DFT results

Q: What does PBEsol give for Ca$_3$MgS$_4$ in Pm$\bar{3}$m?
A: The orientation-averaged linear thermal expansion coefficient α$_L$(300 K) is 19.81 ppm/K, the average Grüneisen parameter at 300 K is 2.143, the isobaric heat capacity at 300 K is 190.80 J/(mol K) and the S at 298.15 K is 232.08 J/(mol K).